Crystal & Symmetry & Functional & Remark & Net magnetic moment [μB per formula unit] \\
\hline
CaCrO3 & Pnma & r2SCAN & other calculations of this phase find no net moment & 2.0 \\
Mn3Fe3PdNi & Cmcm & r2SCAN & another spin order may be lower & 19.66 \\
NiAg & R-3m & PBEsol & - & 0.22 \\
ZrVS3Se & Pm & BEEF-vdW & another spin order may be lower & 1.02 \\
CuThNTe & P4/nmm & r2SCAN & - & 0.00 \\
Ti3PdO & Pm-3m & r2SCAN & - & 1.08 \\
Mg4ZnS5 & P3m1 & r²SCAN+rVV10 & - & 0.00 \\
Cr3Fe2Ir4 & Immm & PBEsol & not the ground state; doubtful: two programs disagree under PBEsol & 3.71 \\
La6N5F3 & R-3m & r2SCAN & - & 0.00 \\
CuNb2Te4 & P2_1/m & r²SCAN+rVV10 & - & 0.00 \\
MgSn2O5 & Cc & r2SCAN & - & 0.00 \\
AlSbO4 & P2/c & r2SCAN & - & 0.00 \\